Within r2SCAN, SrLaPd2 [#11] is found to have a shortest Pd–Pd distance of 2.92 Å, a first-neighbor distance r(La–Pd) of 3.01 Å and a first-neighbor distance r(Sr–Pd) of 3.25 Å.
Y2CoZn16 [#160] was studied in r2SCAN, where its shortest Zn–Zn distance equals 2.52 Å, its first-neighbor distance r(Co–Zn) equals 2.53 Å, its first-neighbor distance r(Y–Co) equals 3.04 Å and its first-neighbor distance r(Y–Zn) equals 3.07 Å.
MnCr2VO6 [#1] was studied in r2SCAN+U, where its first-neighbor distance r(V–O) equals 1.83 Å, its first-neighbor distance r(Cr–O) equals 1.95 Å and its first-neighbor distance r(Mn–O) equals 2.03 Å.
EuGe [#63] was studied in r2SCAN, where its shortest Ge–Ge distance equals 2.60 Å and its first-neighbor distance r(Eu–Ge) equals 3.16 Å.
Within r2SCAN+U+rVV10, CsTl2MoBr8 [#10] is found to have a first-neighbor distance r(Mo–Br) of 2.59 Å, a first-neighbor distance r(Tl–Br) of 3.00 Å and a first-neighbor distance r(Cs–Br) of 3.50 Å.
Within r2SCAN, Mg8Ag6Al [#148] is found to have a first-neighbor distance r(Ag–Al) of 2.69 Å and a first-neighbor distance r(Mg–Ag) of 2.78 Å.
Within r2SCAN, CaSeO4 [P6422] is found to have a first-neighbor distance r(Se–O) of 1.64 Å and a first-neighbor distance r(Ca–O) of 2.38 Å.
Within r2SCAN, La6InAl [#123] is found to have a first-neighbor distance r(La–Al) of 3.52 Å, a shortest La–La distance of 3.52 Å and a first-neighbor distance r(La–In) of 3.56 Å.
TiRh2Ir [P4/mmm] was studied in r2SCAN, where its shortest Rh–Rh distance equals 2.70 Å and its first-neighbor distance r(Ti–Ir) equals 2.70 Å.
C10H8O2 [#4] was studied in r2SCAN+rVV10, where its first-neighbor distance r(C–H) equals 1.08 Å, its first-neighbor distance r(C–O) equals 1.21 Å and its shortest C–C distance equals 1.35 Å.
Within r2SCAN, LaRhGe [#14] is found to have a first-neighbor distance r(Rh–Ge) of 2.42 Å and a first-neighbor distance r(La–Rh) of 2.85 Å.
Ba2Zn2SnGe [#187] was studied in r2SCAN, where its first-neighbor distance r(Zn–Ge) equals 2.63 Å, its first-neighbor distance r(Zn–Sn) equals 2.63 Å and its first-neighbor distance r(Ba–Zn) equals 3.55 Å.